Computed values

crystal; symmetry; theory; band centre from the valence band top (filled shells, S 3p) [eV]
Ra2LaAg5S6; C2/m; r2SCAN+rVV10; -2.53